Q: What does r2SCAN+U+rVV10 give for triclinic CsBaFe2Br8 (space group #1)?
A: The number of 5p electrons per cesium atom in filled states is 6.0, the occupied Cs 5p band center relative to the valence band maximum is -7.36 eV, the number of 5p electrons per barium atom in filled states is 6.0, the occupied Ba 5p band center relative to the valence band maximum is -12.36 eV, the number of 3d electrons per iron atom in filled states is 6.1 and the occupied Fe 3d band center relative to the valence band maximum is -5.08 eV.

Task: estimate the r2SCAN result for orthorhombic V6FeRu5 (space group #71).
Answer: number of 3d electrons per vanadium atom in filled states 3.8, centroid of the occupied V 3d PDOS (EF = 0) -2.60 eV, number of 3d electrons per iron atom in filled states 6.7, centroid of the occupied Fe 3d PDOS (EF = 0) -2.97 eV, number of 4d electrons per ruthenium atom in filled states 7.3 and centroid of the occupied Ru 4d PDOS (EF = 0) -3.55 eV

Task: estimate the r2SCAN+U result for orthorhombic Y2CrVO8 (space group #22).
Answer: number of 2p electrons per oxygen atom in filled states 4.8 and occupied O 2p band center relative to the valence band maximum -3.99 eV

Q: What does r2SCAN+rVV10 give for monoclinic SrCa2PuSe4 (space group #10)?
A: The number of 6d electrons per plutonium atom in filled states is 1.9, the number of 5f electrons per plutonium atom in filled states is 5.7, the centroid of the occupied Pu 5f PDOS (EF = 0) is -0.69 eV, the number of 4p electrons per selenium atom in filled states is 5.1 and the centroid of the occupied Se 4p PDOS (EF = 0) is -4.05 eV.

Q: What does r2SCAN give for TmZnGa (space group P63/mmc)?
A: The number of 4p electrons per gallium atom in filled states is 3.0 and the centroid of the occupied Ga 4p PDOS (EF = 0) is -2.38 eV.

Task: estimate the r2SCAN result for tetragonal Ca2IrZn7 (space group #115).
Answer: number of 5d electrons per iridium atom in filled states 8.6, centroid of the occupied Ir 5d PDOS (EF = 0) -2.29 eV, number of 3d electrons per zinc atom in filled states 10 and centroid of the occupied Zn 3d PDOS (EF = 0) -7.47 eV

Task: estimate the r2SCAN result for tetragonal TiNbMn2 (space group #123).
Answer: number of 3d electrons per titanium atom in filled states 2.9, centroid of the occupied Ti 3d PDOS (EF = 0) -1.71 eV, number of 4d electrons per niobium atom in filled states 4.4, centroid of the occupied Nb 4d PDOS (EF = 0) -2.54 eV, number of 3d electrons per manganese atom in filled states 6.0 and centroid of the occupied Mn 3d PDOS (EF = 0) -1.59 eV

Q: What does r2SCAN+U give for double perovskite La2CuIrO6 (space group #2)?
A: The number of 5d electrons per lanthanum atom in filled states is 1.1, the centroid of the occupied La 5d PDOS (EF = 0) is -4.37 eV, the number of 4f electrons per lanthanum atom in filled states is 0.2, the centroid of the occupied La 4f PDOS (EF = 0) is -3.19 eV, the number of 3d electrons per copper atom in filled states is 9.3 and the centroid of the occupied Cu 3d PDOS (EF = 0) is -4.12 eV.

Task: estimate the r2SCAN+U result for cubic Rb4CdPu3O12 (space group #229).
Answer: number of 4p electrons per rubidium atom in filled states 5.9, occupied Rb 4p band center relative to the valence band maximum -9.19 eV, number of 4d electrons per cadmium atom in filled states 9.9, occupied Cd 4d band center relative to the valence band maximum -7.46 eV, number of 6d electrons per plutonium atom in filled states 1.6 and occupied Pu 6d band center relative to the valence band maximum -3.39 eV

Q: What does r2SCAN+rVV10 give for monoclinic C15H13Cl2N3O5 (space group #9)?
A: The number of 2p electrons per nitrogen atom in filled states is 2.7, the occupied N 2p band center relative to the valence band maximum is -6.12 eV, the number of 3p electrons per chlorine atom in filled states is 5.1 and the occupied Cl 3p band center relative to the valence band maximum is -3.44 eV.

Q: What does r2SCAN give for tetragonal BaZn3Al4 (space group #123)?
A: The number of 5p electrons per barium atom in filled states is 6.0, the centroid of the occupied Ba 5p PDOS (EF = 0) is -13.23 eV, the number of 3d electrons per zinc atom in filled states is 9.9, the centroid of the occupied Zn 3d PDOS (EF = 0) is -7.56 eV, the number of 3p electrons per aluminum atom in filled states is 2.6 and the centroid of the occupied Al 3p PDOS (EF = 0) is -3.09 eV.

Task: estimate the r2SCAN+rVV10 result for Sr5As4 (space group Cmce).
Answer: number of 4s electrons per arsenic atom in filled states 1.8, occupied As 4s band center relative to the valence band maximum -9.69 eV, number of 4p electrons per arsenic atom in filled states 4.7 and occupied As 4p band center relative to the valence band maximum -1.65 eV

Q: What does r2SCAN give for Ba3Ca2Mg7 (space group R-3m)?
A: The number of 5p electrons per barium atom in filled states is 6.0 and the centroid of the occupied Ba 5p PDOS (EF = 0) is -14.25 eV.

Task: estimate the r2SCAN+U result for monoclinic CuFeCm2O6 (space group #14).
Answer: Cm 5f orbital occupancy per atom 7.1, centre of the filled Cm 5f band with respect to the valence band maximum -1.01 eV, number of 2p electrons per oxygen atom in filled states 4.9 and occupied O 2p band center relative to the valence band maximum -2.89 eV

Q: What does r2SCAN give for monoclinic CaScAg6 (space group #12)?
A: The number of 3d electrons per scandium atom in filled states is 1.9, the centroid of the occupied Sc 3d PDOS (EF = 0) is -2.03 eV, the number of 4d electrons per silver atom in filled states is 9.8 and the centroid of the occupied Ag 4d PDOS (EF = 0) is -5.04 eV.

Task: estimate the r2SCAN result for monoclinic Zr3Co2Ge4 (space group #12).
Answer: number of 4d electrons per zirconium atom in filled states 3.2, centroid of the occupied Zr 4d PDOS (EF = 0) -2.72 eV, number of 3d electrons per cobalt atom in filled states 7.9, centroid of the occupied Co 3d PDOS (EF = 0) -2.32 eV, number of 4s electrons per germanium atom in filled states 1.3 and centroid of the occupied Ge 4s PDOS (EF = 0) -9.70 eV

Task: estimate the r2SCAN result for L12 scandium trialuminide.
Answer: number of 3d electrons per scandium atom in filled states 2.2, centroid of the occupied Sc 3d PDOS (EF = 0) -2.13 eV, number of 3p electrons per aluminum atom in filled states 2.2 and centroid of the occupied Al 3p PDOS (EF = 0) -3.65 eV

Task: estimate the r2SCAN result for ScNiSi (space group Pnma).
Answer: number of 3d electrons per scandium atom in filled states 1.9, centroid of the occupied Sc 3d PDOS (EF = 0) -2.32 eV, number of 3d electrons per nickel atom in filled states 8.9, centroid of the occupied Ni 3d PDOS (EF = 0) -2.31 eV, number of 3p electrons per silicon atom in filled states 3.3 and centroid of the occupied Si 3p PDOS (EF = 0) -3.23 eV

Task: estimate the r2SCAN result for Ca2YIn2 (space group Pnma).
Answer: number of 4d electrons per yttrium atom in filled states 2.0, centroid of the occupied Y 4d PDOS (EF = 0) -1.64 eV, number of 5s electrons per indium atom in filled states 1.4, centroid of the occupied In 5s PDOS (EF = 0) -5.40 eV, number of 5p electrons per indium atom in filled states 2.9 and centroid of the occupied In 5p PDOS (EF = 0) -1.51 eV

Q: What does r2SCAN give for CrNiAs (space group P-62m)?
A: The number of 4p electrons per arsenic atom in filled states is 3.9 and the centroid of the occupied As 4p PDOS (EF = 0) is -4.87 eV.

Task: estimate the r2SCAN result for V2NiB2 (space group P4/mbm).
Answer: number of 3d electrons per vanadium atom in filled states 3.9, centroid of the occupied V 3d PDOS (EF = 0) -2.46 eV, number of 3d electrons per nickel atom in filled states 8.7, centroid of the occupied Ni 3d PDOS (EF = 0) -2.66 eV, number of 2p electrons per boron atom in filled states 2.7 and centroid of the occupied B 2p PDOS (EF = 0) -4.20 eV

Task: estimate the r2SCAN result for triclinic K4InO3 (space group #2).
Answer: number of 3p electrons per potassium atom in filled states 5.9, occupied K 3p band center relative to the valence band maximum -13.76 eV, number of 5s electrons per indium atom in filled states 0.8, occupied In 5s band center relative to the valence band maximum -4.39 eV, number of 5p electrons per indium atom in filled states 1.1 and occupied In 5p band center relative to the valence band maximum -2.04 eV

Q: What does r2SCAN+rVV10 give for AuIr2Te4 (space group Fd-3m)?
A: The number of 5p electrons per tellurium atom in filled states is 4.1 and the centroid of the occupied Te 5p PDOS (EF = 0) is -3.91 eV.

Q: What does r2SCAN give for orthorhombic AgGeS2 (space group #31)?
A: The number of 4d electrons per silver atom in filled states is 9.8, the centroid of the occupied Ag 4d PDOS (EF = 0) is -3.32 eV, the number of 4s electrons per germanium atom in filled states is 1.5, the centroid of the occupied Ge 4s PDOS (EF = 0) is -8.56 eV, the number of 4p electrons per germanium atom in filled states is 2.1 and the number of 3p electrons per sulfur atom in filled states is 4.6.

Q: What does r2SCAN give for Yb4MgPd (space group F-43m)?
A: The number of 5d electrons per ytterbium atom in filled states is 1.7, the centroid of the occupied Yb 5d PDOS (EF = 0) is -1.74 eV, the number of 4f electrons per ytterbium atom in filled states is 13.8, the centroid of the occupied Yb 4f PDOS (EF = 0) is -0.35 eV, the number of 4d electrons per palladium atom in filled states is 9.3 and the centroid of the occupied Pd 4d PDOS (EF = 0) is -3.51 eV.

Q: What does r2SCAN+rVV10 give for triclinic C16H14Cl2N2O2 (space group #2)?
A: The number of 2p electrons per carbon atom in filled states is 2.7, the occupied C 2p band center relative to the valence band maximum is -5.20 eV, the number of 1s electrons per hydrogen atom in filled states is 0.6, the occupied H 1s band center relative to the valence band maximum is -5.90 eV, the number of 2p electrons per oxygen atom in filled states is 4.6 and the occupied O 2p band center relative to the valence band maximum is -4.98 eV.

Task: estimate the r2SCAN+rVV10 result for monoclinic Rb2Tl2Te2Se (space group #12).
Answer: number of 4p electrons per rubidium atom in filled states 6.0, centroid of the occupied Rb 4p PDOS (EF = 0) -11.52 eV, number of 6s electrons per thallium atom in filled states 1.6, centroid of the occupied Tl 6s PDOS (EF = 0) -5.57 eV, number of 6p electrons per thallium atom in filled states 1.4 and number of 5s electrons per tellurium atom in filled states 1.8

Q: What does r2SCAN+rVV10 give for triclinic C14H17N3O4 (space group #2)?
A: The number of 2p electrons per nitrogen atom in filled states is 3.9 and the occupied N 2p band center relative to the valence band maximum is -4.45 eV.

Q: What does r2SCAN+rVV10 give for C17H16N2O3 (space group P-1)?
A: The number of 2p electrons per carbon atom in filled states is 2.8, the occupied C 2p band center relative to the valence band maximum is -5.45 eV, the number of 1s electrons per hydrogen atom in filled states is 0.7, the occupied H 1s band center relative to the valence band maximum is -6.21 eV, the number of 2p electrons per oxygen atom in filled states is 4.3 and the occupied O 2p band center relative to the valence band maximum is -4.56 eV.

Task: estimate the r2SCAN+U result for LaZnFeSnO6 (space group Pc).
Answer: number of 3d electrons per iron atom in filled states 5.6, occupied Fe 3d band center relative to the valence band maximum -5.41 eV, number of 5s electrons per tin atom in filled states 0.6, occupied Sn 5s band center relative to the valence band maximum -6.49 eV, number of 5p electrons per tin atom in filled states 0.9 and occupied Sn 5p band center relative to the valence band maximum -3.81 eV

Q: What does r2SCAN give for rhombohedral CaY3Ni14 (space group #160)?
A: The number of 4d electrons per yttrium atom in filled states is 2.3, the centroid of the occupied Y 4d PDOS (EF = 0) is -2.71 eV, the number of 3d electrons per nickel atom in filled states is 8.9 and the centroid of the occupied Ni 3d PDOS (EF = 0) is -1.94 eV.

Q: What does r2SCAN+U give for AgMn(PO4)2 (space group C2/m)?
A: The number of 4d electrons per silver atom in filled states is 9.4, the occupied Ag 4d band center relative to the valence band maximum is -2.63 eV, the number of 3d electrons per manganese atom in filled states is 4.8, the occupied Mn 3d band center relative to the valence band maximum is -4.71 eV, the number of 3p electrons per phosphorus atom in filled states is 1.0 and the occupied P 3p band center relative to the valence band maximum is -5.59 eV.